r2SCAN run on FrAgGeO3 [C2/m] finished: Ag 4d orbital occupancy per atom = 9.7, centroid of the occupied Ag 4d PDOS (E_VBM = 0) = -2.76 eV, Ge 4s orbital occupancy per atom = 0.6, centroid of the occupied Ge 4s PDOS (E_VBM = 0) = -7.41 eV, Ge 4p orbital occupancy per atom = 1.0, centroid of the occupied Ge 4p PDOS (E_VBM = 0) = -4.49 eV
r²SCAN+rVV10 run on BaIr4Bi12 [Im-3] finished: Bi 6p orbital occupancy per atom = 3.2, normalized first moment of the occupied Bi 6p projected density of states about E_F = -3.44 eV
r²SCAN+U run on trititanium pentaoxide [C2/m] finished: Ti 3d orbital occupancy per atom = 2.1, centroid of the occupied Ti 3d PDOS (E_VBM = 0) = -4.50 eV, O 2p orbital occupancy per atom = 5.0, centroid of the occupied O 2p PDOS (E_VBM = 0) = -5.24 eV
r²SCAN+rVV10 run on C2H3O3PPb [R-3] finished: Pb 6s orbital occupancy per atom = 1.9, centroid of the occupied Pb 6s PDOS (E_VBM = 0) = -4.64 eV, Pb 6p orbital occupancy per atom = 0.9, centroid of the occupied Pb 6p PDOS (E_VBM = 0) = -3.11 eV, H 1s orbital occupancy per atom = 0.7, centroid of the occupied H 1s PDOS (E_VBM = 0) = -5.57 eV
r²SCAN+rVV10 run on C11H15N5O2 [P-1] finished: C 2p orbital occupancy per atom = 2.6, centroid of the occupied C 2p PDOS (E_VBM = 0) = -5.40 eV, H 1s orbital occupancy per atom = 0.7, centroid of the occupied H 1s PDOS (E_VBM = 0) = -5.75 eV, O 2p orbital occupancy per atom = 4.7, centroid of the occupied O 2p PDOS (E_VBM = 0) = -4.25 eV
r2SCAN run on HoPdSn [P-62m] finished: Sn 5p orbital occupancy per atom = 2.9, normalized first moment of the occupied Sn 5p projected density of states about E_F = -2.89 eV
r2SCAN run on Sr3Zn2Ga2 [C2/m] finished: Zn 3d orbital occupancy per atom = 10, normalized first moment of the occupied Zn 3d projected density of states about E_F = -7.26 eV, Ga 4s orbital occupancy per atom = 1.4, normalized first moment of the occupied Ga 4s projected density of states about E_F = -6.13 eV, Ga 4p orbital occupancy per atom = 3.0, normalized first moment of the occupied Ga 4p projected density of states about E_F = -1.91 eV
r2SCAN run on Ca4Rh3 [C2/c] finished: Rh 4d orbital occupancy per atom = 8.8, normalized first moment of the occupied Rh 4d projected density of states about E_F = -1.97 eV
r2SCAN run on Na6WO6 [R-3] finished: W 5d orbital occupancy per atom = 3.1, centroid of the occupied W 5d PDOS (E_VBM = 0) = -3.58 eV, O 2p orbital occupancy per atom = 5.1, centroid of the occupied O 2p PDOS (E_VBM = 0) = -1.49 eV
r2SCAN run on Ti6CuSb2 [P-62m] finished: Sb 5p orbital occupancy per atom = 3.8, normalized first moment of the occupied Sb 5p projected density of states about E_F = -3.81 eV
r2SCAN run on V5CAs3 [P63/mcm] finished: As 4p orbital occupancy per atom = 3.7, normalized first moment of the occupied As 4p projected density of states about E_F = -5.09 eV
r2SCAN run on Zn5Bi [P6/mmm] finished: Zn 3d orbital occupancy per atom = 10, normalized first moment of the occupied Zn 3d projected density of states about E_F = -8.02 eV, Bi 6s orbital occupancy per atom = 2.0, normalized first moment of the occupied Bi 6s projected density of states about E_F = -11.39 eV, Bi 6p orbital occupancy per atom = 3.9, normalized first moment of the occupied Bi 6p projected density of states about E_F = -3.50 eV
r2SCAN run on BaSrCaAu2 [C2/m] finished: Ba 5p orbital occupancy per atom = 6.0, normalized first moment of the occupied Ba 5p projected density of states about E_F = -14.43 eV, Au 5d orbital occupancy per atom = 9.9, normalized first moment of the occupied Au 5d projected density of states about E_F = -4.86 eV
r2SCAN run on Nb4GaSiC2 [P-6m2] finished: Si 3p orbital occupancy per atom = 2.7, normalized first moment of the occupied Si 3p projected density of states about E_F = -3.28 eV, C 2p orbital occupancy per atom = 3.1, normalized first moment of the occupied C 2p projected density of states about E_F = -4.62 eV
r2SCAN run on La2NiPN [P21/m] finished: P 3p orbital occupancy per atom = 3.9, normalized first moment of the occupied P 3p projected density of states about E_F = -3.11 eV, N 2p orbital occupancy per atom = 4.0, normalized first moment of the occupied N 2p projected density of states about E_F = -3.39 eV
r2SCAN run on Ba2Pd4GeSb3 [P-4m2] finished: Ge 4p orbital occupancy per atom = 2.9, normalized first moment of the occupied Ge 4p projected density of states about E_F = -2.68 eV, Sb 5s orbital occupancy per atom = 1.7, normalized first moment of the occupied Sb 5s projected density of states about E_F = -9.57 eV, Sb 5p orbital occupancy per atom = 3.7, normalized first moment of the occupied Sb 5p projected density of states about E_F = -3.00 eV